| formula | space group | system | functional | WF [eV] |
|---|---|---|---|---|
| ThPtIn | P6̄2m | (101̄0) slab, terminated by ThPtIn over In | r2SCAN | 3.68 |